DFT results

the interface of GaSb with AlSb grown on AlSb(110) was studied in HSE06+SOC, where its electron barrier from the first layer into the second equals 0.608 eV, its hole barrier from the first layer into the second equals 0.494 eV, its computed first layer's gap equals 0.441 eV and its computed second layer's gap equals 1.54 eV. Experiment gives the interface of GaSb with AlSb a conduction band offset of 0.5 eV (in size, superlattice, photoemission) and a valence band offset of 0.4 eV (in size, superlattice, photoemission).